We ran r2SCAN+U on monoclinic CaFeLaO₆V [Pc] and found that its V 3d orbital occupancy per atom is 2.9, its centroid of the occupied V 3d PDOS (E_VBM = 0) is -3.78 eV, its O 2p orbital occupancy per atom is 5.0 and its centroid of the occupied O 2p PDOS (E_VBM = 0) is -3.60 eV.
We ran r2SCAN+U on rhombohedral Ba₄Mn₃O₁₂Zr [R3̄m] and found that its barium phonon band centre is 103 cm-1, its manganese phonon band centre is 342 cm-1, its zirconium phonon band centre is 232 cm-1 and its oxygen phonon band centre is 410 cm-1.
We ran rev-vdW-DF2 on triclinic C₈H₆N₂O₂Se₄ [P1̄] ((100) in-plane biaxial strain of +0.8%) (remark: doubtful) and found that its CBM effective mass is 0.67 m_0.
We ran r²SCAN on orthorhombic Cs₂GaLi₃O₄ [Ibam] and found that its root-mean-square displacement of Cs along one axis at 298 K is 0.146 Å, its root-mean-square displacement of Li along one axis at 298 K is 0.113 Å, its root-mean-square displacement of Ga along one axis at 298 K is 0.085 Å and its root-mean-square displacement of O along one axis at 298 K is 0.102 Å.